DFT results

With r2SCAN+rVV10 with HSE06 band edges, we obtain for a Ti₂O(01-11)/Ca₃WO₆(001) Schottky contact (remark: this method failed a lab check: a barrier's change between two metals on one substrate) a Schottky barrier height for electrons of 0.637 eV and a Schottky barrier height for holes of 3.98 eV.

With r2SCAN with HSE06 band edges, we obtain for Pd2Si on 6H-SiC(0001) (remark: this method failed its lab check) a Schottky barrier height for electrons of 1.48 eV and a Schottky barrier height for holes of 1.43 eV.

With r2SCAN with HSE06 band edges, we obtain for NiSi₂ on top of In₂AsP(110) (remark: this method failed a lab check: a barrier's change between two contacts on one III–V crystal; this method failed a lab check: a barrier's change between two nitrides or other such compounds on Si or Ge) a Schottky barrier height for electrons of -0.10 eV and a Schottky barrier height for holes of 0.85 eV.

With r2SCAN+rVV10 with HSE06 band edges, we obtain for I4/mcm W5Si3(101) on Pnna BiTaO4(010) (remark: this method failed a lab check: a barrier's change between two metals on one substrate) a Schottky barrier height for electrons of 1.44 eV and a Schottky barrier height for holes of 2.77 eV.

With r2SCAN with HSE06 band edges, we obtain for TaIr₃ on top of β-Ga₂O₃(100) (remark: this method failed its lab check) a Schottky barrier height for electrons of 0.61 eV and a Schottky barrier height for holes of 3.57 eV.

Calculations on a CoPt(001)/AlGaN₂(100) [wurtzite (11-20)] Schottky contact with r2SCAN+rVV10 with HSE06 band edges (remark: this method failed a lab check: a barrier's change between two metals on one substrate) yield a Schottky barrier height for electrons of 1.88 eV and a Schottky barrier height for holes of 2.51 eV.

Calculations on Lu₃Si₅ on top of Si(110), with interfacial Pd with r2SCAN with HSE06 band edges (remark: this method failed its lab check) yield a Schottky barrier height for electrons of 0.71 eV and a Schottky barrier height for holes of 0.41 eV.

Calculations on 1L ZrS₂ in contact with WSi₂(110) with r2SCAN+rVV10 with HSE06 band edges (remark: this method failed a lab check: a barrier's change between two contacts, against spectra) yield a Schottky barrier height for electrons of 0.378 eV and a Schottky barrier height for holes of 1.608 eV.

Calculations on a NdZn(110)/t-HfO₂(100) Schottky contact with r2SCAN+rVV10 with HSE06 band edges (remark: this method failed a lab check: a barrier's change between two metals on one substrate; 4f levels left out) yield a Schottky barrier height for electrons of 1.74 eV and a Schottky barrier height for holes of 4.56 eV.

With r2SCAN+rVV10 with HSE06 band edges, we obtain for a TiN(100)/SnF₃(100) Schottky contact (remark: this method failed a lab check: a barrier's change between two metals on one substrate) a Schottky barrier height for electrons of 1.73 eV and a Schottky barrier height for holes of 2.24 eV.

Calculations on Ru(0001) on CaF2(110) (fluorite structure) with r2SCAN+rVV10 with HSE06 band edges yield a Schottky barrier height for electrons of 4.03 eV.

With r2SCAN+rVV10 with HSE06 band edges, we obtain for a Ti₂AlN(0001)/WS₂(0001) Schottky contact (remark: this method failed a lab check: a barrier's change between two metals on one substrate) a Schottky barrier height for electrons of 0.717 eV and a Schottky barrier height for holes of 0.787 eV.

Calculations on a CoGa(110)/La₂SiO₅(100) Schottky contact with r2SCAN+rVV10 with HSE06 band edges (remark: this method failed a lab check: a barrier's change between two metals on one substrate) yield a Schottky barrier height for electrons of 2.85 eV and a Schottky barrier height for holes of 3.39 eV.

Calculations on a Pt₃Ge(101)/SnO₂(101) Schottky contact with r2SCAN+rVV10 with HSE06 band edges (remark: this method failed a lab check: a barrier's change between two metals on one substrate) yield a Schottky barrier height for electrons of 0.453 eV and a Schottky barrier height for holes of 2.40 eV.

With r2SCAN+rVV10 with HSE06 band edges, we obtain for a Ta₂Si(101)/Sm₂O₂Se(01-11) Schottky contact (remark: this method failed a lab check: a barrier's change between two metals on one substrate; 4f levels left out) a Schottky barrier height for electrons of 1.16 eV and a Schottky barrier height for holes of 1.81 eV.